When Rh5Be4Ge (C2/m) (ion: Be, by: vacancy, directions: 1) is calculated with a learned potential (on structures that it relaxed and DFT didn't), the migration barrier for Be by vacancies, by a learned potential is 1.66 eV.